Computed values

DFT (r2SCAN) gives Y₁₀Ga₃Te₃ (P-62m) a unit cell volume of 428.0 Å³ and a number of atoms in the cell of 16.
DFT (r2SCAN) predicts that ZrNiGa (P63/mmc) has a cell volume (6 atoms) of 95.19 Å³.
DFT-PBEsol gives Cd2HgSe3 (P3m1) a cell volume V of 171.0 Å³ and a number of atoms in the cell of 6.
DFT (r2SCAN) predicts that YOsSi (P4/nmm) has a volume of the unit cell (Z = 2) of 116.3 Å³.
DFT (r2SCAN) predicts that SmMgTl (P-62m) has a volume of the conventional unit cell of 236.7 Å³ and a number of atoms in the cell of 9.
DFT (r2SCAN) predicts that Ta2VO6(AsO4) (Cm) has a volume of the conventional unit cell (Z = 2) of 450.0 Å³.
rev-vdW-DF2 gives FeOCl-type ZrNBr a volume of the unit cell of 129.8 Å³, a number of atoms in the cell of 6 and a volume per atom of 21.63 Å³.
DFT (r2SCAN) predicts that Ca₃MgNb₂O₉ (P2₁/c) has a unit-cell volume (Z = 4) of 715.2 Å³.
r2SCAN+rVV10 predicts that BaSrPH (C2/m) has a volume of the conventional unit cell of 423.4 Å³ and a number of atoms in the cell of 16.
hybrid DFT (HSE06) gives Hf₂Ta₂CN₃ (P3m1) a conventional cell volume (8 atoms) of 89.27 Å³.
PET-MAD-S 1.6 (machine-learned potential) predicts that Hf₄AlPC₂ (P-6m2) has a conventional cell volume (8 atoms) of 125.5 Å³.
rigid-ion Morse (force field) gives MgZnSn₂O₆ (R3) a volume of the conventional unit cell (hexagonal axes) of 340.1 Å³, a number of atoms in the cell of 30 and a volume per atom of 11.34 Å³.
AM05 predicts that ZnCu (P-6m2) has a cell volume of 24.76 Å³ and a number of formula units Z of 1.
DFT-PBEsol gives Li4NbAu3O8 (C2/m) a conventional cell volume of 366.8 Å³ and a number of formula units Z of 2.
DFT-PBEsol gives VMoNi₁₂In₂ (I4/mmm) a unit cell volume (Z = 2) of 376.8 Å³.
rVV10 gives WTa3Se4Te4 (P3m1) a volume of the unit cell (Z = 1) of 302.1 Å³.